DFT results

formula, space group, observed, method, result
Ti2Cu, I4/mmm, -, r2SCAN meta-GGA, S_vib at 50 K 6.9 J/(mol K); S_vib at 100 K 26.7 J/(mol K); S_vib at 200 K 64.2 J/(mol K); S_vib at 298 K 90.9 J/(mol K); S_vib at 600 K 141.0 J/(mol K); S_vib at 1000 K 178.8 J/(mol K)
SrIrTeO6, "P312, no. 149", -, r2SCAN meta-GGA, S_vib at 50 K 15.3 J/(mol K); S_vib at 100 K 50.4 J/(mol K); S_vib at 200 K 119.7 J/(mol K); S_vib at 298 K 180.0 J/(mol K); S_vib at 600 K 313.2 J/(mol K); S_vib at 1000 K 422.1 J/(mol K)
Cs2H6TeO6Cl2, "P21/c, no. 14", -, r2SCAN meta-GGA, S_vib at 50 K 68 J/(mol K); S_vib at 100 K 153 J/(mol K); S_vib at 200 K 280 J/(mol K); S_vib at 298 K 377 J/(mol K); S_vib at 600 K 590 J/(mol K); S_vib at 1000 K 768 J/(mol K)
MgZr3N4 (magnesium zirconium nitride), "I4/mmm, no. 139", -, r2SCAN meta-GGA, S_vib at 50 K 4.0 J/(mol K); S_vib at 100 K 24.0 J/(mol K); S_vib at 200 K 83.2 J/(mol K); S_vib at 298 K 137.6 J/(mol K); S_vib at 600 K 259.2 J/(mol K); S_vib at 1000 K 356.8 J/(mol K)
IrBr3 (iridium bromide), "C2/m, no. 12", standard entropy 127.6 J/(mol K) (298.15 K), r²SCAN+rVV10, S_vib at 50 K 21.6 J/(mol K); S_vib at 100 K 57.2 J/(mol K); S_vib at 200 K 112.8 J/(mol K); S_vib at 298 K 149.6 J/(mol K); S_vib at 600 K 217.6 J/(mol K); S_vib at 1000 K 268.0 J/(mol K)
MgV2O2F8, C2/m, -, r²SCAN+rVV10, S_vib at 50 K 26 J/(mol K); S_vib at 100 K 81 J/(mol K); S_vib at 200 K 191 J/(mol K); S_vib at 298 K 282 J/(mol K); S_vib at 600 K 476 J/(mol K); S_vib at 1000 K 633 J/(mol K)
NaPr2OsO6, P21/c, -, r2SCAN meta-GGA, S_vib at 50 K 17 J/(mol K); S_vib at 100 K 59 J/(mol K); S_vib at 200 K 146 J/(mol K); S_vib at 298 K 219 J/(mol K); S_vib at 600 K 373 J/(mol K); S_vib at 1000 K 495 J/(mol K)
Ba5Ho8Mn4O21, I4/m, -, r²SCAN+U, S_vib at 50 K 80 J/(mol K); S_vib at 100 K 277 J/(mol K); S_vib at 200 K 661 J/(mol K); S_vib at 298 K 958 J/(mol K); S_vib at 600 K 1562 J/(mol K); S_vib at 1000 K 2033 J/(mol K)
Cu2NiF5, Cmcm, -, r²SCAN+U, S_vib at 50 K 21.6 J/(mol K); S_vib at 100 K 68.0 J/(mol K); S_vib at 200 K 156.0 J/(mol K); S_vib at 298 K 222.4 J/(mol K); S_vib at 600 K 352.8 J/(mol K); S_vib at 1000 K 452.8 J/(mol K)
SmCdGa, P-62m, -, r2SCAN meta-GGA, S_vib at 50 K 17.4 J/(mol K); S_vib at 100 K 50.7 J/(mol K); S_vib at 200 K 96.6 J/(mol K); S_vib at 298 K 125.1 J/(mol K); S_vib at 600 K 176.7 J/(mol K); S_vib at 1000 K 214.8 J/(mol K)
Ti3VC4 (titanium vanadium carbide), "Cmmm, no. 65", -, r2SCAN meta-GGA, S_vib at 100 K 14.4 J/(mol K); S_vib at 200 K 58.4 J/(mol K); S_vib at 298 K 104.8 J/(mol K); S_vib at 600 K 217.6 J/(mol K); S_vib at 1000 K 312.8 J/(mol K)
Lu2(CN2)3, "R-3c, no. 167", -, r2SCAN meta-GGA, S_vib at 50 K 20 J/(mol K); S_vib at 100 K 63 J/(mol K); S_vib at 200 K 143 J/(mol K); S_vib at 298 K 208 J/(mol K); S_vib at 600 K 351 J/(mol K); S_vib at 1000 K 472 J/(mol K)
Cu2B2Se3S, "C2, no. 5", -, r2SCAN meta-GGA, S_vib at 50 K 17.6 J/(mol K); S_vib at 100 K 60.8 J/(mol K); S_vib at 200 K 141.6 J/(mol K); S_vib at 298 K 204.0 J/(mol K); S_vib at 600 K 329.6 J/(mol K); S_vib at 1000 K 428.8 J/(mol K)
Lu2(SO4)3, "R-3c, no. 167", -, r2SCAN meta-GGA, S_vib at 50 K 53 J/(mol K); S_vib at 100 K 129 J/(mol K); S_vib at 200 K 257 J/(mol K); S_vib at 298 K 355 J/(mol K); S_vib at 600 K 580 J/(mol K); S_vib at 1000 K 775 J/(mol K)
Yb-Cd-Pb compound YbCdPb, "P-62m, no. 189", -, r2SCAN meta-GGA, S_vib at 50 K 37.2 J/(mol K); S_vib at 100 K 78.9 J/(mol K); S_vib at 200 K 127.8 J/(mol K); S_vib at 298 K 157.2 J/(mol K); S_vib at 600 K 209.1 J/(mol K); S_vib at 1000 K 247.2 J/(mol K)
clinohedrite (CaZnSiO4·H2O), -, -, r2SCAN meta-GGA, S_vib at 50 K 8 J/(mol K); S_vib at 100 K 35 J/(mol K); S_vib at 200 K 98 J/(mol K); S_vib at 298 K 152 J/(mol K); S_vib at 600 K 278 J/(mol K); S_vib at 1000 K 386 J/(mol K)
AgGaGeO4, "I-4, no. 82", -, r2SCAN meta-GGA, S_vib at 50 K 22.4 J/(mol K); S_vib at 100 K 58.1 J/(mol K); S_vib at 200 K 119.0 J/(mol K); S_vib at 298 K 168.0 J/(mol K); S_vib at 600 K 270.9 J/(mol K); S_vib at 1000 K 355.6 J/(mol K)
Ba2Ag(PO4)2, C2/m, -, r2SCAN meta-GGA, S_vib at 50 K 30 J/(mol K); S_vib at 100 K 94 J/(mol K); S_vib at 200 K 200 J/(mol K); S_vib at 298 K 285 J/(mol K); S_vib at 600 K 468 J/(mol K); S_vib at 1000 K 621 J/(mol K)
ZnF3 (zinc fluoride), "R-3c, no. 167", -, r2SCAN meta-GGA, S_vib at 50 K 6.8 J/(mol K); S_vib at 100 K 27.6 J/(mol K); S_vib at 200 K 70.0 J/(mol K); S_vib at 298 K 102.4 J/(mol K); S_vib at 600 K 167.2 J/(mol K); S_vib at 1000 K 216.8 J/(mol K)
NiAs-type CuSn, P63/mmc, -, r2SCAN meta-GGA, S_vib at 50 K 10.6 J/(mol K); S_vib at 100 K 30.8 J/(mol K); S_vib at 200 K 60.2 J/(mol K); S_vib at 298 K 79.0 J/(mol K); S_vib at 600 K 113.2 J/(mol K); S_vib at 1000 K 138.6 J/(mol K)
SrGeRuO5, C2/c, -, r2SCAN meta-GGA, S_vib at 50 K 10.4 J/(mol K); S_vib at 100 K 38.4 J/(mol K); S_vib at 200 K 101.6 J/(mol K); S_vib at 298 K 156.0 J/(mol K); S_vib at 600 K 274.4 J/(mol K); S_vib at 1000 K 371.2 J/(mol K)
Y2TeO6, P212121, -, r2SCAN meta-GGA, S_vib at 50 K 9.0 J/(mol K); S_vib at 100 K 38.7 J/(mol K); S_vib at 200 K 107.1 J/(mol K); S_vib at 298 K 167.4 J/(mol K); S_vib at 600 K 300.6 J/(mol K); S_vib at 1000 K 409.5 J/(mol K)
NdNi2Ge2 (neodymium nickel germanide), "I4/mmm, no. 139", -, r2SCAN meta-GGA, S_vib at 50 K 19.5 J/(mol K); S_vib at 100 K 61.5 J/(mol K); S_vib at 200 K 130.0 J/(mol K); S_vib at 298 K 175.5 J/(mol K); S_vib at 600 K 260.5 J/(mol K); S_vib at 1000 K 323.5 J/(mol K)
α-Rb2Te, Pnma, -, r²SCAN+rVV10, S_vib at 50 K 44.7 J/(mol K); S_vib at 100 K 88.5 J/(mol K); S_vib at 200 K 138.0 J/(mol K); S_vib at 298 K 167.4 J/(mol K); S_vib at 600 K 219.6 J/(mol K); S_vib at 1000 K 257.7 J/(mol K)
SrMn(BO3)2, "R-3, no. 148", -, r²SCAN+U, S_vib at 50 K 8 J/(mol K); S_vib at 100 K 33 J/(mol K); S_vib at 200 K 93 J/(mol K); S_vib at 298 K 148 J/(mol K); S_vib at 600 K 278 J/(mol K); S_vib at 1000 K 392 J/(mol K)
V-Pt compound VPt8, "I4/mmm, no. 139", -, r2SCAN meta-GGA, S_vib at 50 K 43.2 J/(mol K); S_vib at 100 K 133.2 J/(mol K); S_vib at 200 K 265.5 J/(mol K); S_vib at 298 K 351.0 J/(mol K); S_vib at 600 K 504.9 J/(mol K); S_vib at 1000 K 619.2 J/(mol K)
La2OTe2, "Ibam, no. 72", -, r²SCAN+rVV10, S_vib at 50 K 31.0 J/(mol K); S_vib at 100 K 81.0 J/(mol K); S_vib at 200 K 151.0 J/(mol K); S_vib at 298 K 197.0 J/(mol K); S_vib at 600 K 281.5 J/(mol K); S_vib at 1000 K 344.5 J/(mol K)
Na5GeP3, "P21/c, no. 14", -, r2SCAN meta-GGA, S_vib at 50 K 27.0 J/(mol K); S_vib at 100 K 93.6 J/(mol K); S_vib at 200 K 209.7 J/(mol K); S_vib at 298 K 290.7 J/(mol K); S_vib at 600 K 441.9 J/(mol K); S_vib at 1000 K 555.3 J/(mol K)
Ca3RuO6 (calcium ruthenium oxide), "P21/c, no. 14", -, r2SCAN meta-GGA, S_vib at 50 K 11 J/(mol K); S_vib at 100 K 48 J/(mol K); S_vib at 200 K 132 J/(mol K); S_vib at 298 K 205 J/(mol K); S_vib at 600 K 359 J/(mol K); S_vib at 1000 K 482 J/(mol K)
BaAs2O6, "P63/mcm, no. 193", -, r2SCAN meta-GGA, S_vib at 50 K 11.7 J/(mol K); S_vib at 100 K 39.6 J/(mol K); S_vib at 200 K 100.8 J/(mol K); S_vib at 298 K 156.6 J/(mol K); S_vib at 600 K 285.3 J/(mol K); S_vib at 1000 K 392.4 J/(mol K)
chalcopyrite-type ZnSnP2, -, standard entropy 138.6 J/(mol K), r2SCAN meta-GGA, S_vib at 50 K 12.4 J/(mol K); S_vib at 100 K 37.6 J/(mol K); S_vib at 200 K 82.8 J/(mol K); S_vib at 298 K 116.8 J/(mol K); S_vib at 600 K 182.4 J/(mol K); S_vib at 1000 K 232.4 J/(mol K)
LiGaCl3 (lithium gallium chloride), "Pnma, no. 62", -, r2SCAN meta-GGA, S_vib at 50 K 22.0 J/(mol K); S_vib at 100 K 63.0 J/(mol K); S_vib at 200 K 128.5 J/(mol K); S_vib at 298 K 173.5 J/(mol K); S_vib at 600 K 257.5 J/(mol K); S_vib at 1000 K 320.5 J/(mol K)